DFT results

r²SCAN+U run on Li2FeCl4 (Imma) finished: mean combined spin moment of each Fe atom and the polarization it induces = 4 Bohr magnetons
r2SCAN run on AgCrO4 (P21/c, no. 14) finished: mean combined spin moment of each Ag atom and the polarization it induces = 0.63 Bohr magnetons
r2SCAN run on CaCrIrO6 (P-31c, no. 163) finished: mean combined spin moment of each Cr atom and the polarization it induces = 1.56 Bohr magnetons, mean combined spin moment of each Ir atom and the polarization it induces = 2.17 Bohr magnetons
r²SCAN+U run on FeSn(BO3)2 (P-1, no. 2) finished: mean combined spin moment of each Fe atom and the polarization it induces = 4 Bohr magnetons
r2SCAN run on SrMnAl3 (Pm-3m, no. 221) (remark: With all its spins parallel, the crystal lies 146 meV per spin above this order in r2SCAN, which is far less than in the model. So its spins don't follow the model, and none of these values can be relied on) finished: mean combined spin moment of each Mn atom and the polarization it induces = 1.28 Bohr magnetons
r2SCAN run on YTi6Ge4 (R-3m, no. 166) finished: mean combined spin moment of each Ti atom and the polarization it induces = 1.02 Bohr magnetons
r2SCAN run on Ti2Co3Ni (R-3m) finished: mean combined spin moment of each Co atom and the polarization it induces = 0.93 Bohr magnetons
r2SCAN run on ScMgZrZn (P4mm) finished: mean combined spin moment of each Zr atom and the polarization it induces = 0.46 Bohr magnetons